crystal & symmetry & method & remark & result \\
\hline
WPCl & P-6m2 & PBE+D3(BJ) & - & volume of the unit cell 101.5 Å³; number of atoms in the cell 6; volume per atom 16.91 Å³ \\
wurtzite CdS & P63mc & r2SCAN & - & volume of the unit cell 101.6 Å³; number of formula units Z 2; volume per atom 25.40 Å³ \\
NbRbSBr$_4$ & #5 & r²SCAN+rVV10 & - & volume of the unit cell (14 atoms) 429.9 Å³ \\
NiAs-type SnPt & - & PBEsol & - & volume of the unit cell (Z = 2) 80.12 Å³; volume per atom 20.03 Å³ \\
ordered SrZr$_{0.5}$Ti$_{0.5}$O$_3$ & #87 & MACE-MPA-0+D3(BJ) (machine-learned potential) & - & volume of the unit cell (20 atoms) 261.3 Å³; volume per atom 13.06 Å³ \\
chalcopyrite AlCuTe$_2$ & - & PET-OMat-S (machine-learned potential) & - & volume of the unit cell (Z = 4) 447.6 Å³ \\
In$_3$Ga$_2$P$_2$Bi$_3$ & #5 & PET-MAD-S 1.6 (machine-learned potential) & - & volume of the unit cell (20 atoms) 604.4 Å³ \\
InVO4 & C2/m & r2SCAN & - & volume of the unit cell 299.0 Å³; number of formula units Z 4; volume per atom 12.46 Å³ \\
TcLiO$_2$F$_4$ & #113 & r²SCAN+rVV10 & - & volume of the unit cell (Z = 2) 186.2 Å³ \\
ordered Ba$_{0.5}$Ca$_{0.5}$TiO$_3$ & #99 & rigid-ion Morse (force field) & doubtful & volume of the unit cell 121.1 Å³; number of atoms in the cell 10 \\
PuPd2Si2 & I4/mmm & r2SCAN & not the ground state & volume of the unit cell 171.9 Å³; number of formula units Z 2; volume per atom 17.19 Å³ \\
Ti$_2$Zr$_3$Si$_3$ & #193 & MACE-MPA-0 (machine-learned potential) & - & volume of the unit cell (16 atoms) 280.4 Å³ \\
La9Ga4 & I4/m & PBEsol & - & volume of the unit cell (Z = 2) 750.5 Å³; volume per atom 28.86 Å³ \\
Sn$_2$ScKO$_6$ & #38 & r2SCAN & - & volume of the unit cell 265.6 Å³; number of atoms in the cell 20 \\
Zr15O29(TeO3) & P1 & r2SCAN & - & volume of the unit cell 573.1 Å³; number of formula units Z 1 \\
Al$_4$Mg & #87 & MACE-MPA-0 (machine-learned potential) & - & volume of the unit cell 175.0 Å³; number of atoms in the cell 10; volume per atom 17.50 Å³ \\
Na$_2$KP & #59 & PET-OMat-S (machine-learned potential) & - & volume of the unit cell 230.1 Å³; number of atoms in the cell 8; volume per atom 28.76 Å³ \\
Sc2GeS & R-3m & r2SCAN & - & volume of the unit cell (hexagonal axes) 233.8 Å³; number of atoms in the cell 12 \\
CaPbHf2O6 & Imm2 & r2SCAN & - & volume of the unit cell 267.8 Å³; number of formula units Z 2 \\
Ni$_2$Ga$_3$ & #164 & SevenNet-l3i5 (machine-learned potential) & - & volume of the unit cell (5 atoms) 70.51 Å³ \\
W8SiCN6 & Fmm2 & PET-MAD-S 1.6 (machine-learned potential) & - & volume of the unit cell (64 atoms) 694.6 Å³; volume per atom 10.85 Å³ \\
In$_3$P$_2$As & #156 & GFN1-xTB (tight binding) & - & volume of the unit cell (6 atoms) 162.2 Å³ \\
ordered InSe$_{0.25}$S$_{0.75}$ & #156 & PBE+D3(BJ) & - & volume of the unit cell (8 atoms) 217.0 Å³ \\
Nb3Pd4C3 & P4/nmm & r2SCAN & - & volume of the unit cell (20 atoms) 261.2 Å³ \\